Computed values

Sr2HfPbO6 (Amm2)
functional: MACE-MPA-0 (machine-learned potential)
cell volume V: 301.0 Å³
number of formula units Z: 2

CeRb₂CsCl₆ (#146)
functional: MACE-MPA-0 (machine-learned potential)
cell volume (hexagonal axes, 30 atoms): 1237 Å³
volume per atom: 41.23 Å³

MnN₂ (#21)
functional: DFT-r2SCAN
cell volume: 157.2 Å³
number of formula units Z: 4

In₂ScYN₄ (#25)
functional: PET-MAD-S 1.6 (machine-learned potential)
cell volume (8 atoms): 102.1 Å³
volume per atom: 12.76 Å³

half-Heusler HfNiSn (F-43m)
functional: RPBE
unit cell volume: 235.0 Å³
number of atoms in the cell: 12

AgFr₂Cl₇ (#139)
functional: r2SCAN+rVV10
volume of the unit cell: 608.8 Å³
number of formula units Z: 2

VTi₄Ge₃ (#140)
functional: DFT-r2SCAN
conventional cell volume: 493.1 Å³
number of formula units Z: 4

La6Ir3Au (P21/m)
functional: DFT-r2SCAN
unit cell volume (20 atoms): 598.8 Å³
volume per atom: 29.94 Å³

HgCaCl₃ (#161)
functional: DFT-r2SCAN
unit cell volume (hexagonal axes, Z = 6): 856.9 Å³

OsSrO₅ (#129)
functional: r2SCAN+rVV10
unit cell volume (Z = 2): 209.2 Å³
volume per atom: 14.94 Å³

Bi₂PbSn₂ (#139)
functional: DFT-HSE06
unit cell volume (Z = 2): 313.9 Å³

Ag₃Sb (#221)
functional: DFT-PBEsol
cell volume V (4 atoms): 74.06 Å³

AgCu2Sn (Pmm2)
functional: DFT-PBEsol
conventional cell volume: 123.2 Å³
number of atoms in the cell: 8

Al₂GaNAs₂ (#156)
functional: r2SCAN+rVV10
volume of the conventional unit cell: 109.8 Å³
number of formula units Z: 1

Ba3Ti2O6(O2) (C2/m)
functional: r2SCAN+U+rVV10
conventional cell volume (Z = 4): 750.4 Å³
volume per atom: 14.43 Å³

In₂RhHf₆ (#189)
functional: DFT-r2SCAN
cell volume (Z = 1): 191.1 Å³

La3PdAl3Si2 (P-62m)
functional: DFT-HSE06
unit-cell volume (Z = 1): 198.7 Å³

Fe7Pb (I4/mmm)
functional: EAM (force field)
volume of the conventional unit cell: 220.2 Å³
number of formula units Z: 2

YTlTe₂ (#166)
functional: DFT (LDA)
cell volume V (hexagonal axes): 378.4 Å³
number of atoms in the cell: 12

Tl2LiAlH6 (Fm-3m)
functional: SevenNet-l3i5 (machine-learned potential)
volume of the conventional unit cell (40 atoms): 500.5 Å³
volume per atom: 12.51 Å³

manganese telluride (#216)
functional: r2SCAN+rVV10
volume of the unit cell: 246.8 Å³
number of atoms in the cell: 8
volume per atom: 30.85 Å³

In₂SiS₃ (#2)
functional: r2SCAN+rVV10
conventional cell volume: 300.5 Å³
number of atoms in the cell: 12

wolframite indium niobate
functional: r2SCANh
conventional cell volume (12 atoms): 143.8 Å³
volume per atom: 11.98 Å³

CB₄Cl₆O (#160)
functional: rVV10
cell volume V (hexagonal axes): 748.7 Å³
number of atoms in the cell: 36
volume per atom: 20.80 Å³